First-principles data

compound	symmetry	system	theory	remark	result	observed
Ag2HfAs2O6	No. 12	-	DFT (r2SCAN)	-	hull distance 84 meV atom⁻¹; cohesion energy 4.85 eV atom⁻¹; theoretical density 5.72 g/cm^3; E_form (SOC) -1.673 eV atom⁻¹	-
AgAuTeSe3	No. 11	N(Se), 2e (0.4, 0.25, 0.35), under optimal growth conditions for forming this defect	r2SCAN+rVV10 with HSE06 band edges	-	defect formation energy at the valence band maximum (q = 0) 3.44 eV; defect formation energy at the valence band maximum (q = -1) 3.61 eV	-
Bi3InTe6	No. 160	-	HSE06+SOC	-	undoped conductivity σ along lattice vector a divided by scattering time τ at 300 K 0.97 ×10¹⁸ per Ω m s; undoped conductivity σ along lattice vector a divided by scattering time τ at 600 K 2.6 ×10¹⁸ per Ω m s; undoped conductivity σ along lattice vector a divided by scattering time τ at 900 K 4.5 ×10¹⁸ per Ω m s	-
Sc2Ni3Ru	No. 194	-	DFT (r2SCAN)	-	reflectivity (450 nm) 58 %; reflectivity (550 nm) 60 %; reflectivity (633 nm) 61 %; reflectivity (650 nm) 60 %	-
Fe2Pt3Ni	No. 12	-	DFT (PBEsol)	without LO-TO splitting	highest-frequency Γ mode without LO–TO splitting 243 cm-1	-
Ba4Ge3S9Cl2	No. 173	-	revPBE+D3	-	calculated direct band gap 2.62 eV	band gap 2.91 eV (hexagonal)
Yb2Fe12P7	P-6	-	DFT (r2SCAN)	-	normalized volume derivative of the magnetic moment, (V/M)(dM/dV) 1.32; bulk modulus (K) 117 GPa	-
Sc4GeSbSe2	No. 10	-	DFT (r2SCAN)	-	number of 5s electrons per antimony atom in filled states 1.6; occupied Sb 5s band center relative to the Fermi level -10.03 eV; number of 5p electrons per antimony atom in filled states 4.0; occupied Sb 5p band center relative to the Fermi level -3.00 eV; number of 4p electrons per selenium atom in filled states 4.8; occupied Se 4p band center relative to the Fermi level -4.73 eV	-
FePd2Pt	No. 11	-	hybrid DFT (HSE06)	-	calculated band gap E_g 0.00 eV	-
open-framework elemental silicon (Si24)	-	-	DFT (r2SCAN)	-	frequency of the highest phonon mode 536 cm-1; average phonon frequency ⟨ω⟩ 330 cm-1; Debye characteristic temperature from the first moment of the phonon spectrum 632 K; largest phonon DOS gap 0 cm-1; ZPE 61.3 meV atom⁻¹; gravimetric heat capacity at constant volume (298 K) 0.707 J g⁻¹ K⁻¹	Si (3-layer polytype, Fd-3m): Debye temperature 625 K (calorimetric, fitted where Cm = half of 3R)
Ba2Pt3	No. 64	-	DFT (r2SCAN)	-	reflectivity (450 nm) 45 %; reflectivity (550 nm) 46 %; reflectivity (633 nm) 42 %; reflectivity (650 nm) 43 %	-
ordered Hf0.25Zr0.75Zn2	No. 156	-	SCAN+rVV10	-	density of states within about 0.4 eV of the Fermi energy 0.888 states/eV per atom	-